Compound  Space group  Functional  Remark  Result
MoTeSe  R3m  optB88-vdW  -  unit-cell volume (hexagonal axes, Z = 3) 216.6 Å³
LiPbBi  F-43m, cubic  r2SCAN  -  unit cell volume 401.9 Å³; number of atoms in the cell 12
SbTe3  Cmcm  r2SCAN+rVV10  -  unit-cell volume 496.8 Å³; number of formula units Z 4
Y$_3$GaTe$_2$  Immm, orthorhombic  r2SCAN+rVV10  -  cell volume (Z = 2) 336.5 Å³
HgZnSTe  P3m1  SevenNet-0 (machine-learned potential)  -  cell volume V 113.9 Å³; number of formula units Z 1; volume per atom 28.48 Å³
Ga$_2$NBr  P-6m2, hexagonal  r2SCAN+rVV10  -  unit cell volume (Z = 2) 168.4 Å³
BaSr2GaO  P4/mmm  r2SCAN  -  unit cell volume 142.6 Å³; number of atoms in the cell 5; volume per atom 28.52 Å³
Sr$_3$ReH$_7$  P6$_3$/mmc, hexagonal  PBE  -  unit cell volume (Z = 2) 345.9 Å³
Hf$_4$BN$_2$  Cmcm, orthorhombic  r2SCAN  -  volume of the conventional unit cell (28 atoms) 380.2 Å³; volume per atom 13.58 Å³
CaPd$_3$B  P4mm, tetragonal  r2SCAN  -  conventional cell volume (Z = 1) 77.83 Å³
orthorhombic antiperovskite Ba$_3$SiO  -  r2SCAN+rVV10  -  conventional cell volume 607.4 Å³; number of atoms in the cell 20
Ag$_2$ScF$_5$  Immm, orthorhombic  PBEsol  -  cell volume V (16 atoms) 227.6 Å³
Zr$_4$CdGa  I422, tetragonal  PBEsol  -  unit cell volume 248.3 Å³; number of formula units Z 2
BaSrNiPoO$_6$  F-43m, cubic  r2SCAN+U  -  volume of the unit cell 547.2 Å³; number of formula units Z 4; volume per atom 13.68 Å³
Eu$_3$Sc$_4$O$_9$  R3, rhombohedral  r2SCAN  -  unit cell volume (hexagonal axes, 48 atoms) 649.4 Å³; volume per atom 13.53 Å³
Zr$_2$MoAu  P4/mmm, tetragonal  MACE-MPA-0 (machine-learned potential)  -  conventional cell volume 76.89 Å³; number of atoms in the cell 4; volume per atom 19.22 Å³
Ni6CuAgAl4  I4/mmm  PBEsol  -  volume of the conventional unit cell (24 atoms) 284.6 Å³
LaIrSi3  I4mm  r2SCAN  -  unit cell volume (10 atoms) 181.5 Å³; volume per atom 18.15 Å³
LiLa$_7$Ta$_7$IO$_{32}$  P1, triclinic  r2SCANh  -  unit-cell volume 649.9 Å³; number of formula units Z 1
Ga$_4$Sb$_3$Se$_4$  P312, trigonal  r2SCAN+D4  -  volume of the unit cell (Z = 2) 652.1 Å³
niobia  Pmmn, orthorhombic  MACE-MPA-0 (machine-learned potential)  -  unit cell volume 206.1 Å³; number of atoms in the cell 14; volume per atom 14.72 Å³
Cs$_2$RbPuBr$_6$  P2$_1$/c, monoclinic  r2SCAN+U  -  cell volume 867.8 Å³; number of atoms in the cell 20
CaH$_2$GeO$_4$  I-42d, tetragonal  PBEsol  -  unit cell volume (Z = 4) 327.1 Å³; volume per atom 10.22 Å³
K$_2$RuBr$_4$Cl$_2$  C2/m, monoclinic  r2SCAN+rVV10  -  unit cell volume 503.1 Å³; number of atoms in the cell 18
gallium(III) phosphide  R-3m, rhombohedral  MACE-MPA-0 (machine-learned potential)  -  cell volume (hexagonal axes) 247.8 Å³; number of atoms in the cell 12; volume per atom 20.65 Å³
LaLuGa$_2$O$_6$  P4/mmm, tetragonal  MACE-MPA-0 (machine-learned potential)  -  unit cell volume 114.8 Å³; number of formula units Z 1
ordered Sc$_{0.5}$In$_{0.5}$N  P4/mmm, tetragonal  PBE  -  volume of the unit cell 48.98 Å³; number of atoms in the cell 4
6H-SrIrO3  C2/c  PBEsol  -  unit cell volume (Z = 12) 747.0 Å³
UNi$_2$Ge$_2$  I4/mmm, tetragonal  PBEsol  not the ground state  unit-cell volume (Z = 2) 153.8 Å³
Li$_9$ZnFe$_{10}$Se$_{12}$S$_8$  I-4, tetragonal  r2SCAN+U+rVV10  -  conventional cell volume 1733 Å³; number of atoms in the cell 80
CdIn$_2$  Fm-3m, cubic  r2SCAN  -  unit-cell volume (12 atoms) 324.5 Å³
BaTeS2  P-421m  r2SCAN  -  unit-cell volume (Z = 2) 221.1 Å³